Th₂ReTc₂Al [#63] by DFT (LDA) → repulsive spin-fluctuation interaction strength μ_s 0.21